{"formula": "C28H24N2O4S4", "sg": "#2", "case": "at 3 gigapascals", "xc": "r2SCAN+D3(BJ)", "calculated VBM–CBM gap [eV]": 0.9}
{"formula": "YTcRu", "sg": "Cmcm", "case": "(021) surface", "xc": "r2SCAN meta-GGA", "WF [eV]": 3.2}
{"formula": "SnCuRuMg", "sg": "#216", "xc": "DFT (PBEsol)", "lowest zone-center optical phonon frequency (negative if imaginary) [cm-1]": 118.0, "total EPC strength λ": 0.468, "electron mean free path λ (300 K) [nm]": 6.346}
{"formula": "NiV2P3O12", "sg": "#2", "xc": "r2SCAN+U shifted to the HSE06 gap", "calculated excess of the optical onset over the energy gap [eV]": 0.01, "direct-transition absorption onset at α = 10 × 10⁴ cm⁻¹ [eV]": 1.54, "coefficient of direct absorption for 589 nm light [per μm]": 3.0, "limiting efficiency of a 0.5-micrometre-thick solar cell based on the direct absorption spectrum [%]": 24.5}
{"formula": "C18H10Se2", "sg": "#14", "xc": "r2SCAN+D4", "ΔE_f [eV atom⁻¹]": 0.0}
{"formula": "ordered MgCu2Si0.5Ge0.5S3Se", "sg": "#8", "xc": "TASK", "hole eff. mass (directional harmonic avg.) [mₑ]": 0.772}
{"formula": "zinc blende Ge0.5Si0.5", "case": "Cr atom occupying a Si lattice site (Cr_Si), at the allowed chemical potentials that minimize its formation energy", "xc": "r2SCAN with HSE06 band edges", "remark": "further charges may be stable", "defect formation enthalpy with the Fermi energy at midgap [eV]": 2.72}
{"formula": "Pt3Cu2Ge", "sg": "Cmmm", "xc": "MACE-MPA-0 (machine-learned potential)", "mean atomic volume [Å^3/atom]": 14}
{"formula": "Mg5ScCa4", "sg": "#123", "xc": "r2SCAN meta-GGA", "Ca 3d partial density of states at the Fermi level per eV per Ca atom": 0.78, "Sc 3d partial density of states at the Fermi level per eV per Sc atom": 1.36}
{"formula": "ZrNbSiC", "sg": "P63mc", "xc": "DFT (PBEsol)", "lowest zone-center optical phonon frequency (negative if imaginary) [cm-1]": 94.47, "ρ_ab (phonon-limited, 300 K) [micro-ohm cm]": 25.74, "e-ph resistivity at room temperature (I ∥ c) [micro-ohm cm]": 28.54, "total EPC strength λ": 0.530, "electron mean free path λ (300 K) [nm]": 5.047}
{"formula": "GaPdSrSi2", "sg": "#119", "xc": "r2SCAN meta-GGA", "ħω_p (intraband, unscreened) [eV]": 4.53, "minimum Drude plasma frequency over polarization directions [eV]": 3.64, "energy of the lowest plasmon mode [eV]": 14.51, "solar absorptance α_s (opaque) [%]": 47, "VLT (10 nm film) [%]": 25, "hyperbolic bandwidth [eV]": 0.00}
{"formula": "La3As2Se", "sg": "#71", "xc": "r2SCAN+rVV10", "reflectance (λ = 450 nm) [%]": 28, "reflectance (λ = 550 nm) [%]": 30, "reflectance (λ = 633 nm) [%]": 28, "reflectance (λ = 650 nm) [%]": 27}